Simulation summary

V₄Co₃Ru in Im-3m, cubic was studied in HSEsol (remark: another spin order may be lower), where its net magnetic moment equals 6.99 μB/formula unit.